Simulation summary

NiAl5 (space group P4/mmm, No. 123) | DFT-PBEsol | conventional cell volume (6 atoms): 88.13 Å³
Ni2MnHg (space group Fm-3m) | DFT-PBE | unit cell volume: 223.6 Å³ | number of atoms in the cell: 16
Li2GeN2 (space group I-42d) | DFT-r2SCAN | volume of the conventional unit cell (Z = 4): 199.4 Å³
DyCr2Si2 (space group I4/mmm) | DFT-r2SCAN | conventional cell volume: 168.6 Å³ | number of formula units Z: 2
rhombohedral LiNbO3 (space group R3c, No. 161) | PET-OMat-S+D3(BJ) (machine-learned potential) | conventional cell volume (hexagonal axes, 30 atoms): 321.6 Å³
LiAgCoF6 (space group C2/c, No. 15) | DFT-r2SCAN | conventional cell volume (36 atoms): 411.8 Å³ | volume per atom: 11.44 Å³
IrZn (space group C2/m, No. 12) | DFT-r2SCAN | unit cell volume (Z = 4): 111.0 Å³ | volume per atom: 13.88 Å³
PtAg4 (space group C2/m, No. 12) | DFT-r2SCAN | cell volume: 167.6 Å³ | number of atoms in the cell: 10
CuAuHgSiSe4 (space group I-4, No. 82) | BEEF-vdW | unit cell volume: 407.6 Å³ | number of atoms in the cell: 16 | volume per atom: 25.48 Å³
NbRu2Li (space group Fm-3m) | DFT-r2SCAN | unit cell volume (16 atoms): 225.2 Å³
Cs2WO2S2 (space group C2/c, No. 15) | r2SCAN+rVV10+SOC | cell volume (Z = 4): 774.3 Å³
delafossite AgInO2 | DFT (LDA) | volume of the conventional unit cell (hexagonal axes): 172.2 Å³ | number of formula units Z: 3 | volume per atom: 14.35 Å³
Mn2GaB2 (space group Cmmm, No. 65) | DFT-r2SCAN | unit-cell volume: 99.50 Å³ | number of formula units Z: 2
LuBi3O6 (space group R-3, No. 148) | DFT-HSE06 | unit cell volume (hexagonal axes): 1031 Å³ | number of atoms in the cell: 60
SnZn2O3 (space group P63mc, No. 186) | DFT-PBE | conventional cell volume (12 atoms): 174.7 Å³
Mn3GaN (space group Pm-3m, No. 221) | r2SCAN+rVV10 | cell volume (Z = 1): 61.20 Å³
FeRuRhGe (space group F-43m, No. 216) | DFT-r2SCAN | unit cell volume (16 atoms): 214.1 Å³ | volume per atom: 13.38 Å³
Lu2Cu2Ag (space group P4/mbm, No. 127) | DFT-r2SCAN | conventional cell volume (10 atoms): 189.8 Å³ | volume per atom: 18.98 Å³
Au2SnSTe2 (space group P3m1) | HISS | cell volume V: 141.3 Å³ | number of formula units Z: 1 | volume per atom: 23.55 Å³
Ga2S2Se (space group Cc, No. 9) | DFT-HSE06 | unit-cell volume (Z = 4): 472.9 Å³
Al6N5P (space group Cm) | DFT-PBEsol | cell volume V: 282.1 Å³ | number of formula units Z: 2
Pt2NiAg3 (space group C2/m, No. 12) | DFT-r2SCAN | conventional cell volume: 183.4 Å³ | number of atoms in the cell: 12 | volume per atom: 15.28 Å³
Zr2Al3C4 (space group P63/mmc, No. 194) | DFT-r2SCAN | volume of the conventional unit cell (18 atoms): 215.6 Å³
Y4TeS2 (space group R-3m, No. 166) | r2SCAN+rVV10 | unit cell volume (hexagonal axes, Z = 3): 533.4 Å³
PaO(AsO4) (space group C2/c) | DFT-r2SCAN | volume of the conventional unit cell (Z = 4): 469.6 Å³
CoAlSi (space group P21/m) | DFT-r2SCAN | unit cell volume: 80.34 Å³ | number of formula units Z: 2
Ca2Si3O8 (space group C2/m, No. 12) | DFT-PBEsol | unit cell volume: 269.5 Å³ | number of formula units Z: 2
WHf2O6 (space group C2) | DFT-PBEsol | unit cell volume (Z = 2): 403.6 Å³ | volume per atom: 22.42 Å³
SrCu2SnSb2 (space group P-3m1, No. 164) | PET-MAD-S 1.6 (machine-learned potential) | unit-cell volume (6 atoms): 147.8 Å³ | volume per atom: 24.64 Å³
cubic CsCaBr3 | PW91 | volume of the unit cell (5 atoms): 191.7 Å³ | volume per atom: 38.33 Å³
B20 FeSi | r2SCANh | cell volume V: 88.96 Å³ | number of atoms in the cell: 8
tetragonal ZrO2 | CHGNet 0.3.0 (machine-learned potential) | cell volume V: 70.34 Å³ | number of formula units Z: 2